Computed values

At the r2SCAN+rVV10 level, monoclinic Ba₂MgCl₆ (P2₁/c, No. 14) shows a formation energy relative to the convex hull of 6 meV/atom, an atomisation energy per atom of 4.33 eV/atom and a density of 3.44 g/cm^3.
According to r2SCAN, triclinic KRhAs₂O₇ (P-1, No. 2) has a formation energy relative to the convex hull of 0.0 meV/atom, an atomisation energy per atom of 4.28 eV/atom and a density of 4.35 g/cm^3.